First-principles data

DyIr2B2 (Fddd) by r²SCAN → B_0 212 GPa
Mo2N (Pmmn) by r²SCAN → B_0 323 GPa; vs experimental value: Mo2N (phase not stated): bulk modulus 301 GPa
monoclinic ZrF4 by r²SCAN → B_0 141 GPa
PdNi2O4 (Cmmm) by r2SCAN+U → B_0 144 GPa
Fe8Mo3Nb (P3m1) by r²SCAN → B_0 199 GPa
sulvanite-type TaCu3Se4 by r2SCAN+rVV10 → B_0 41 GPa
GaBaGeH (P3m1) by r²SCAN → B_0 49 GPa
AlGa3Ca3 (C2/m) by r²SCAN → B_0 47 GPa